{"formula": "AuCu₃", "sg": "I4/mmm", "case": "+4.5% uniaxial strain along [001]", "xc": "PET-OMat-S (machine-learned potential)", "strain energy [meV atom⁻¹]": 6.086, "uniaxial stress σ (positive in tension) [GPa]": 3.502}